First-principles data

HSE06 gives KSr2PuO5 (space group #71) a calculated E_g (direct) of 2.94 eV.